crystal	space group	method	unit cell volume (8 atoms) [Å³]
WV$_3$N$_4$	#25	PBEsol	70.37